Computed values

r2SCAN+D3(BJ)-ATM predicts that Ba₂Ag₂SeTeF₂ in P4mm, No. 99 (+3% (100) biaxial strain) has a volume of 24 Å³/atom.
r2SCAN with HSE06 band edges gives interstitial gallium (Gaᵢ) in MgGaF₅ in C222₁, No. 20 (at the defect's most favorable μ limit) (remark: further charges may be stable) a formation energy with Fermi level at valence band top (charge +1) of -2.44 eV.
r2SCAN+rVV10 shifted to the HSE06 gap predicts that KPbAs in P6₃mc, No. 186 has a refractive index at 589 nm (across c) of 4.37 and a refractive index at 589 nm (along c) of 3.17.
r2SCAN+U predicts that Ba3Zr2VO9 in C2/m (at 300 K) has a median free path (heat carriers) of 11 nm, a median speed (heat carriers) of 2.9 km/s and a median lifetime (heat carriers) of 5.2 ps.
r2SCAN+SOC gives zinc-site magnesium (Mg_{Zn}) in Ru₂ZnAl₃ in P4/mmm, No. 123 (1/4 substitution) a density of states within about 0.4 eV of the Fermi level of 0.301 states/eV per atom.
r2SCAN+U predicts that MnFeO₄ in P2/c, No. 13 has a mean Bader basin volume (Mn) of 6.7 Å³, a mean Bader basin volume (Fe) of 6.9 Å³ and a mean Bader basin volume (O) of 10.9 Å³.
r2SCAN gives BaCuGa6 in P4/mmm a formation energy of -0.4 eV/atom.
r2SCAN+U predicts that the (010) surface of CrVO4-type FeVO₄ has a surface energy of 0.6 J/m2.
r2SCAN gives Ba₆SrZr(BO₃)₆ in R3̄, No. 148 (300 K) a lattice thermal conductivity (a) of 1.4 W/(m K), a lattice thermal conductivity (b) of 1.4 W/(m K) and a lattice thermal conductivity (c) of 1.6 W/(m K).
r2SCAN+rVV10 gives C16H20AuN4NaO4S6 in P-1 a volume of 11 Å³/atom.
PET-MAD-S 1.6 (machine-learned potential) predicts that NaCaYF₆ in P3, No. 143 has a lowest optical phonon at the zone centre (negative if imaginary) of 84.29 cm⁻¹.
HSE06+SOC predicts that free carriers (electrons) in rucklidgeite (PbBi₂Te₄) in R3̄m, No. 166 has a Seebeck coefficient at 900 K (doping 1e+18 per cm³) of 33 μV/K and a Seebeck coefficient at 900 K (doping 1e+20 per cm³) of -110 μV/K.
r2SCAN gives K₄IrO₄ in C2/m, No. 12 (300 K) a lattice thermal conductivity (a) of 1.3 W/(m K), a lattice thermal conductivity (b) of 1.9 W/(m K) and a lattice thermal conductivity (c) of 1.5 W/(m K).
r2SCAN+rVV10 gives RbZnInAs₂ in C2/m, No. 12 an energy above hull of 26 meV/atom, a cohesive energy of 2.72 eV/atom and a density of 4.83 g/cm³.
r2SCAN gives Ni₂FeTe₄ in C2/m, No. 12 (remark: the magnetic order is undecided) a net magnetic moment of 0.2 μB/atom.
r2SCAN+rVV10 predicts that SbAsF₈ in P2₁/m, No. 11 has an electron mass (along c) of 0.41 m_e, an electron mass (normal to the bc plane) of 1.1 m_e and an electron mass (along b) of 2.7 m_e.